ZrO2 [Pca21] by LDA → cell volume (Z = 4) 132.0 Å³
Fe3Ga2 [R-3m, rhombohedral] by PBEsol → cell volume V (hexagonal axes, Z = 6) 389.5 Å³
HgPb4Se2Te3 [I4mm, tetragonal] by PBEsol → volume of the conventional unit cell 604.9 Å³, number of atoms in the cell 20
Ba2O5U [Pnma, orthorhombic] by r2SCAN → volume of the conventional unit cell (Z = 4) 561.9 Å³
Bi2S3 (bismuth sulfide) [P31c, trigonal] by PBEsol → cell volume 495.0 Å³, number of atoms in the cell 20
post-perovskite CoF3Na by r²SCAN+U → unit cell volume 228.0 Å³, number of atoms in the cell 20
Mo2CSi [P-6m2] by PET-MAD-S 1.6 (machine-learned potential) → volume of the unit cell (4 atoms) 49.76 Å³
K3Nb3O12RbSb [R-3m, rhombohedral] by r2SCAN → cell volume (hexagonal axes) 892.8 Å³, number of formula units Z 3
Co2La6N [C2/m, monoclinic] by PBEsol → unit cell volume (18 atoms) 494.9 Å³
Ba3P3Sn [P21/c, monoclinic] by r²SCAN+rVV10 → unit cell volume (28 atoms) 880.6 Å³, volume per atom 31.45 Å³
B2BaBi2O7 [R32, rhombohedral] by r2SCAN → unit cell volume (hexagonal axes, Z = 3) 523.1 Å³
Al2GaRh3Th3 [Amm2, orthorhombic] by PBEsol → cell volume 358.0 Å³, number of atoms in the cell 18, volume per atom 19.89 Å³
Ge5N8Si [R-3m, rhombohedral] by PBE → volume of the unit cell (hexagonal axes) 417.3 Å³, number of formula units Z 3
Ag4F2S [I4/mmm, tetragonal] by SevenNet-l3i5+D3(BJ) (machine-learned potential) → volume of the unit cell 273.8 Å³, number of atoms in the cell 14
S5Ta2 [C2/m, monoclinic] by MS-PBEl → volume of the conventional unit cell 440.8 Å³, number of atoms in the cell 14, volume per atom 31.48 Å³
CoFePt [Imm2, orthorhombic] by PET-OMat-S (machine-learned potential) → volume of the conventional unit cell (6 atoms) 72.21 Å³, volume per atom 12.04 Å³
L12 CuNi3 by PBEsol → volume of the unit cell 42.36 Å³, number of formula units Z 1
Ba3In4N4Sr [I4mm, tetragonal] by SG4 → volume of the unit cell 536.3 Å³, number of atoms in the cell 24
BeMgS6Zn4 [Cm, monoclinic] by PBEsol → cell volume 451.6 Å³, number of formula units Z 2
Ba3CaMg2 [P4/mmm, tetragonal] by PBEsol → unit cell volume 257.4 Å³, number of formula units Z 1, volume per atom 42.90 Å³
GaInRh3S2 [R-3m, rhombohedral] by PET-OMat-S (machine-learned potential) → unit cell volume (hexagonal axes) 361.9 Å³, number of atoms in the cell 21
Ge5Si6Sn5 [Cm, monoclinic] by PBEsol → unit-cell volume 800.5 Å³, number of formula units Z 2
HfO4Sn [Pmmm, orthorhombic] by r2SCAN → cell volume 740.4 Å³, number of formula units Z 10, volume per atom 12.34 Å³
BeH3Na perovskite by r2SCAN → cell volume (5 atoms) 36.75 Å³
AlCo4Ti [F-43m, cubic] by EAM (force field) → unit cell volume 318.5 Å³, number of atoms in the cell 24
MgGeP2 [P-4m2] by PBEsol → volume of the conventional unit cell (4 atoms) 87.24 Å³
HgZnTe2 [P3m1] by PBE → cell volume (4 atoms) 132.5 Å³
GeSiC [I-4m2] by PET-OMat-S (machine-learned potential) → conventional cell volume 170.4 Å³, number of atoms in the cell 12, volume per atom 14.20 Å³
SnSe (tin selenide) [P63mc, hexagonal] by TM → cell volume 132.6 Å³, number of formula units Z 2
AuSr2Zn [P21/m, monoclinic] by PBEsol → unit cell volume (Z = 2) 233.7 Å³
AlBN2 [R32, rhombohedral] by LDA → volume of the unit cell (hexagonal axes) 367.8 Å³, number of atoms in the cell 36, volume per atom 10.22 Å³
beta-magnesium molybdate by r2SCAN → unit cell volume 642.2 Å³, number of formula units Z 8